Calculated properties

Task: estimate the r2SCAN meta-GGA result for NbTa2 in P-3m1.
Answer: electronic DOS in a window of about ±0.2 eV centered on the Fermi energy 1.252 states/eV per atom, average Fermi velocity 3.966 10⁵ m/s, VRH shear modulus G 58.99 GPa, E_VRH 160.7 GPa, c11 271.4 GPa and c12 161.8 GPa

Q: What does PBE+SOC give for LiAg7 in Fm-3m?
A: The electronic DOS in a window of about ±0.2 eV centered on the Fermi energy is 0.291 states/eV per atom.

Task: estimate the r2SCAN meta-GGA result for hcp La in P63/mmc, #194 (-1.5% biaxial strain in the (10-10) plane).
Answer: electronic DOS in a window of about ±0.2 eV centered on the Fermi energy 1.719 states/eV per atom, direction-averaged Drude plasma frequency 4.981 eV, mean ρ0 × λ over crystal directions 9.458 10⁻¹⁶ Ω m², strain energy per atom 2.622 meV per atom and average in-plane stress (tensile positive) -0.788 GPa

Task: estimate the PW91 result for InAuCuSb in P3m1.
Answer: electronic DOS in a window of about ±0.2 eV centered on the Fermi energy 0.334 states/eV per atom and average Fermi velocity 9.638 10⁵ m/s

Q: What does DFT-LDA give for IrNiGe in P63/mmc?
A: The electronic DOS in a window of about ±0.2 eV centered on the Fermi energy is 0.513 states/eV per atom.

Task: estimate the r2SCAN meta-GGA result for Zr2V3W4Mo in Cmm2, #35.
Answer: electronic DOS in a window of about ±0.2 eV centered on the Fermi energy 0.940 states/eV per atom

Task: estimate the DFT (PBEsol) result for ScZrPt4 in F-43m, #216 (on the lattice of ScZrIr4).
Answer: electronic DOS in a window of about ±0.2 eV centered on the Fermi energy 0.683 states/eV per atom

Task: estimate the r2SCAN meta-GGA result for tetragonal YC2 in I4/mmm, #139 (at 6 GPa).
Answer: electronic DOS in a window of about ±0.2 eV centered on the Fermi energy 0.238 states/eV per atom, average Fermi velocity 9.915 10⁵ m/s, direction-averaged Drude plasma frequency 7.220 eV, basal-plane Drude plasma energy ħω_p 6.665 eV, Drude plasma frequency for light polarized along c 8.217 eV and mean ρ0 × λ over crystal directions 10.18 10⁻¹⁶ Ω m²

Q: What does WC give for IrAgNiAl3 in P4mm, #99?
A: The electronic DOS in a window of about ±0.2 eV centered on the Fermi energy is 0.256 states/eV per atom.

Q: What does DFT-LDA give for omega-Ti (-1% uniaxial strain along [1-100])?
A: The electronic DOS in a window of about ±0.2 eV centered on the Fermi energy is 0.974 states/eV per atom, the average Fermi velocity is 2.466 10⁵ m/s, the strain energy per atom is 0.888 meV per atom and the σ (uniaxial, tension positive) is -1.510 GPa.

Q: What does WC give for W2N in I41/amd, #141?
A: The electronic DOS in a window of about ±0.2 eV centered on the Fermi energy is 0.572 states/eV per atom.

Task: estimate the r2SCAN meta-GGA result for TiMoC in P3m1, #156.
Answer: electronic DOS in a window of about ±0.2 eV centered on the Fermi energy 0.456 states/eV per atom, average Fermi velocity 2.039 10⁵ m/s, direction-averaged Drude plasma frequency 1.702 eV, basal-plane Drude plasma energy ħω_p 1.621 eV, Drude plasma frequency for light polarized along c 1.855 eV and mean ρ0 × λ over crystal directions 33.97 10⁻¹⁶ Ω m²

Task: estimate the r2SCAN meta-GGA result for δ′-NbN in P63/mmc (started as NiAs type).
Answer: electronic DOS in a window of about ±0.2 eV centered on the Fermi energy 0.297 states/eV per atom, average Fermi velocity 4.553 10⁵ m/s, VRH shear modulus G 181.0 GPa, E_VRH 457.5 GPa, c11 474.6 GPa and c12 274.9 GPa
In experiments on NbN (phase not stated), the shear modulus is 156 GPa (isotropic average). In experiments on NbN (ε, hexagonal, P63/mmc), the Young's modulus is 480 GPa.

Task: estimate the BLYP result for Ti3Sb in P63/mmc, #194.
Answer: electronic DOS in a window of about ±0.2 eV centered on the Fermi energy 1.427 states/eV per atom

Task: estimate the RPBE result for hcp Mg.
Answer: electronic DOS in a window of about ±0.2 eV centered on the Fermi energy 0.420 states/eV per atom and average Fermi velocity 9.255 10⁵ m/s

Q: What does r2SCAN meta-GGA give for RuAl in P3m1, #156?
A: The electronic DOS in a window of about ±0.2 eV centered on the Fermi energy is 0.568 states/eV per atom, the average Fermi velocity is 3.770 10⁵ m/s, the direction-averaged Drude plasma frequency is 4.156 eV, the basal-plane Drude plasma energy ħω_p is 4.553 eV, the Drude plasma frequency for light polarized along c is 3.216 eV and the mean ρ0 × λ over crystal directions is 13.14 10⁻¹⁶ Ω m².